Computed values

rock-salt LaP (Fm-3m) / r²SCAN / bulk modulus B: 76 GPa; vs experimental value: bulk modulus = 67 GPa